At the Boltzmann equation in the hybrid HSE06 level, Zn7O6S (C2, No. 5) (temperature: 300) shows a HSE06-BTE ⟨κl⟩ at 300 K of 24.65 W/m-K, a phonon thermal conductivity κph at 300 K in the direction of poorest heat conduction, calculated with HSE06 of 23.6 W/m-K, a HSE06 Boltzmann-transport lattice thermal conductivity anisotropy (highest/lowest direction) at 300 K of 1.10, an avg. phonon linewidth/frequency (300 K, BTE, HSE06) of 1.14 % and a relative weight of the Wigner coherence term in κ_lat at 300 K (BTE with the HSE06 hybrid functional) of 1.58 %.